DFT results

Ca2FeTeO6 (Fm-3m) | PBEsol | volume of the unit cell 491.6 Å³ | number of formula units Z 4 | volume per atom 12.29 Å³
YWO4 (No. 88) | r²SCAN | unit cell volume (24 atoms) 299.5 Å³ | volume per atom 12.48 Å³
NbW8 (No. 139) | PBEsol | conventional cell volume (18 atoms) 285.4 Å³
ThCo3 (No. 166) | r²SCAN | cell volume V (hexagonal axes, 36 atoms) 544.0 Å³
RuFeIr3 (No. 12) | PBEsol | volume of the conventional unit cell 266.5 Å³ | number of atoms in the cell 20
In2AlBN4 (No. 38) | LDA | volume of the conventional unit cell 179.3 Å³ | number of atoms in the cell 16 | volume per atom 11.20 Å³
Pb2BiSbS6 (No. 12) | PET-MAD-S 1.6 (machine-learned potential) | volume of the unit cell (Z = 2) 520.8 Å³
Zr3NbCu2 (No. 123) | r²SCAN | cell volume V 110.3 Å³ | number of formula units Z 1 | volume per atom 18.39 Å³
Pb3HgSTe3 (No. 160) | r²SCAN | unit-cell volume (hexagonal axes, Z = 3) 743.6 Å³
ordered Cd0.875Zn0.125Se0.125Te0.875 (No. 160) | SevenNet-0 (machine-learned potential) | volume of the conventional unit cell (hexagonal axes, 48 atoms) 1667 Å³
Gd2C2BrCl (Cm) | r2SCAN+rVV10 | unit-cell volume 254.8 Å³ | number of formula units Z 2
CaAu2Al3 (C2/m) | r²SCAN | unit-cell volume (24 atoms) 487.2 Å³
In2Ga3N3Sb2 (No. 160) | r²SCAN | cell volume V (hexagonal axes) 560.8 Å³ | number of atoms in the cell 30
Ca3CoC4 (No. 12) | AM05 | unit cell volume (Z = 2) 239.6 Å³ | volume per atom 14.98 Å³
Ca3PBrI2 (No. 6) | r2SCAN+SOC | cell volume V 272.3 Å³ | number of atoms in the cell 7
CaAg2 (No. 74) | r²SCAN | volume of the unit cell 276.1 Å³ | number of formula units Z 4 | volume per atom 23.01 Å³